## K₂SnCl₂F₄ (I4/mmm, No. 139)
r2SCAN results
electron effective mass m*: 0.70 m₀

## TlCuPuSe₃ (Cmcm, No. 63)
r2SCAN+rVV10 results
electron effective mass m*: 7.80 m₀

## Cs3Ru2Cl9 (P63/mmc)
r2SCAN+rVV10 results
electron effective mass m*: 44.00 m₀

## Na₃LiS₄ (Amm2, No. 38)
PBEsol results
remark: doubtful
electron effective mass m*: 0.68 m₀

## Pb₃SnHf₂O₉ (P4/mmm, No. 123), at 1.5 GPa
PBEsol results
remark: doubtful
electron effective mass m*: 0.27 m₀

## Na₃LiWO₅ (P-1, No. 2)
r2SCAN results
electron effective mass m*: 5.70 m₀

## TaNbN₂ (Imm2, No. 44)
r2SCAN+rVV10 results
electron effective mass m*: 0.47 m₀

## double perovskite Pr₂CoTiO₆
r2SCAN+U results
electron effective mass m*: 4.50 m₀

## Ba₃CeV₂O₉ (C2, No. 5)
r2SCAN+U results
electron effective mass m*: 11.00 m₀

## C₃₆H₃₀As₂N₂O₄Pd (P-1, No. 2)
r2SCAN+rVV10 results
electron effective mass m*: 7.70 m₀

## Rb₂PoBr₂Cl₄ (I4/m, No. 87)
r2SCAN+rVV10 results
electron effective mass m*: 0.73 m₀

## Cs₃CeSc₂S₆ (C2/m, No. 12)
r2SCAN+rVV10 results
electron effective mass m*: 0.62 m₀

## Sr₂CaO₃ (P-3m1, No. 164)
WC results
electron effective mass m*: 0.53 m₀

## LuAlCO (P6₃mc, No. 186)
r2SCAN results
electron effective mass m*: 0.46 m₀

## Ga₂Al₂As₂O₉ (Pbam, No. 55)
r2SCAN results
electron effective mass m*: 0.80 m₀

## Sn3As2Se3S3 (P1)
r2SCAN results
electron effective mass m*: 0.33 m₀

## Ca₂Mg₄Te₃S₃ (C2/m, No. 12)
r2SCAN results
electron effective mass m*: 0.46 m₀

## BiO₂ (bismuth dioxide) (C2/c, No. 15)
optB88-vdW results
electron effective mass m*: 0.84 m₀

## carbon dioxide-III
r2SCAN+D3(BJ) results
electron effective mass m*: 0.71 m₀

## C14H8O2 (P21/c), at 1 GPa
r2SCAN+D3(BJ) results
electron effective mass m*: 2.47 m₀

## Ga₂S₃ (gallium(III) sulfide) (I4₁md, No. 109), -1% uniaxial strain along [001]
PBEsol+D3 results
remark: doubtful
electron effective mass m*: 0.32 m₀

## HfS₂ (hafnium disulfide) (R-3m, No. 166), nanosheet, 2 layers
LDA results
electron effective mass m*: 0.37 m₀

## CsRbMg₂Sb₂ (P4mm, No. 99)
PBEsol results
electron effective mass m*: 0.28 m₀

## CdMg₃SeTe₃ (P3m1, No. 156)
AK13 results
electron effective mass m*: 0.33 m₀

## C₉Cl₅N (P-1, No. 2)
r2SCAN results
remark: doubtful
electron effective mass m*: 3.17 m₀

## Sr₂LuSbO₆ (C2/m, No. 12)
r2SCAN results
electron effective mass m*: 0.41 m₀

## Li₂BaCaSbAs (C2/m, No. 12)
r2SCAN results
remark: doubtful
electron effective mass m*: 0.42 m₀

## Cs₂PoO₃ (P-3, No. 147)
r2SCAN+rVV10 results
electron effective mass m*: 1.20 m₀

## Sr₃AlSbO₇ (I4mm, No. 107)
HSE06 with spin-orbit coupling where it matters, over all directions results
electron effective mass m*: 0.56 m₀

## Ba₃Bi₂O (Pbam, No. 55)
r2SCAN+rVV10 results
electron effective mass m*: 0.56 m₀

## Ra₂GdUO₆ (Fm-3m, No. 225)
r2SCAN+U results
electron effective mass m*: 5.40 m₀

## Tl₃AcAs₂O₆ (P-3m1, No. 164)
r2SCAN results
electron effective mass m*: 2.40 m₀